Simulation summary

According to HSE06, antisite N on the Ga sublattice in monoclinic Ga₇BN₈ [Cm] (site 4b, x/a = 0.27, y/b = 0.25, z/c = 0.51) (remark: further charges may be stable) has an emission width at 300 K (electron capture at charge +1) of 0.57 eV.

According to r2SCAN, Nb₃Al/a-ZrO₂ (remark: a learned potential made the glass; this method failed a lab check: effective work function on HfO₂) has an effective work function of 3.77 eV.

At the r2SCAN level, cubic RhNb₃ [Fm3̄m] shows a lowest optical phonon at the zone centre (negative if imaginary) of 169.4 cm⁻¹.

At the r²SCAN with HSE06 band edges level, a Ga interstitial in chalcopyrite GaCuS₂ shows a transition level above valence band (+1/-1) of 1.66 eV and a transition level below conduction band (+1/-1) of 0.49 eV.

At the HSE06 level, tetragonal Al₂ZnTe₄ [I4̄] shows a calculated least direct gap of 2.53 eV and a calculated band gap with spin-orbit coupling of 2.23 eV.

At the r2SCAN level, orthorhombic Sn₄Rh₂Y [Pnma] shows a mean Bader charge (Y) of 1.62 e, a mean Bader charge (Rh) of -1.10 e and a mean Bader charge (Sn) of 0.14 e.

At the the study of adsorption in HSE06 (starting from r²SCAN's structures) level, a (1 1 0)-oriented cubic BeTe surface [F4̄3m] (slab: large) (remark: at this coverage) shows an adsorption energy of H by HSE06 of 1.53 eV.

At the HSE06 + spin-orbit coupling level, p-type transport in β-Al₂SrO₄ [P6₃] shows a Seebeck coefficient at 600 K (doping 1e+18 per cm³) of 740 μV/K, a Seebeck coefficient at 600 K (doping 1e+19 per cm³) of 542 μV/K, a Seebeck coefficient at 600 K (doping 1e+20 per cm³) of 344 μV/K and a Seebeck coefficient at 600 K (doping 1e+21 per cm³) of 152 μV/K.

According to r2SCAN, Mg2BeHgTe4 [P-42m] has a density of 5.137 g/cm³, a mean distance to the nearest neighbour of 2.611 Å, a lattice constant a of 6.282 Å, a lattice constant c of 6.296 Å, a mean distance from Be to its 4 nearest neighbours of 2.494 Å and a mean distance from Mg to its 4 nearest neighbours of 2.788 Å.

According to r2SCAN, Mg4SnSe5 [Immm] (remark: without LO-TO splitting) has a highest zone-center phonon of 283 cm⁻¹.

At the r²SCAN shifted to the HSE06 gap level, monoclinic AgGdCaS₃ [C2/m] shows a refractive index at long wavelengths of 2.49, an electronic permittivity of 6.21, a refractive index at 589 nm of 2.69, a birefringence at long wavelengths of 0.032, a birefringence at 589 nm of 0.051 and an onset of direct absorption at 1 per μm of 2.43 eV.

According to r²SCAN+rVV10, orthorhombic NiB(010) grown on cubic K₂Pt(110) (remark: this method failed a lab check: work of separation) has a work of separation of 1.50 J/m².

At the r²SCAN+rVV10 level, Cd2As3I [C2/c] (at 300 K) shows a cubic forces at classical thermal displacements percent of harmonic of 17, a four phonon percent of heat carrying phonons scattering of 17 and a tunnelling percent of conductivity of 6.

According to r2SCAN, Sc7C2Cl10 [C2/m] has an elastic constant (C44) of 26.4 GPa, an elastic constant (C55) of 27.7 GPa, an elastic constant (C66) of 22.3 GPa, an elastic constant (C15) of 2.7 GPa, an elastic constant (C25) of -1.9 GPa and an elastic constant (C35) of -2.0 GPa.

According to r²SCAN+rVV10, trigonal Zr₂HfS₆ [P3̄1m] has a formation energy of -1.81 eV per atom.

According to r2SCAN, tetragonal Zn₅Ag₄Zr [P4/mmm] has a formation energy of -0.09 eV per atom.

At the rigid-ion Morse (force field) level, NiAs-type BaO [P6₃/mmc] shows a lowest optical phonon at the zone centre (negative if imaginary) of 85.11 cm⁻¹.

According to r²SCAN with HSE06 band edges, a F-for-O substitution in perovskite GaYO₃ (8d site (0.2, 0.55, 0.7)) has a unpaired electrons (charge +1) of 0.00, a unpaired electrons (charge 0) of 1 and a unpaired electrons (charge -1) of 0.00.

According to r²SCAN+rVV10 shifted to the HSE06 gap, monoclinic C₈H₇BrClNO [P2₁/c] has a refractive index at 589 nm (at 6° from a) of 1.74, a refractive index at 589 nm (along b) of 1.79 and a refractive index at 589 nm (nearly perpendicular to the ab plane) of 1.97.

According to r²SCAN+rVV10, monoclinic UCs₂O₂Br₄ [P2₁/c] (T = 300 K) has a cubic forces at classical thermal displacements percent of harmonic of 20.

At the r2SCAN level, tetragonal Ni₁₄FeAs [P4/mmm] shows a mean Bader charge (Fe) of 0.51 e, a mean Bader charge (Ni) of -0.02 e and a mean Bader charge (As) of -0.18 e.

According to HSE06, monoclinic C₅H₁₂BaCl₂O₁₁P₂ [C2/m] has a calculated least direct gap of 5.99 eV and a calculated band gap with spin-orbit coupling of 5.96 eV.

At the AMSET (on r²SCAN's bands) level, AgAlO2 [P63/mmc] shows a mobility of electrons in the photodiode of 75.9 cm²/(V s) and a mobility of holes in the photodiode of 6.2 cm²/(V s).

According to HISS, cubic Sm₃LaN₄ [Pm3̄m] (-2.4% axial strain in the [110] direction) has a largest spin moment on one atom of 4.949 μB.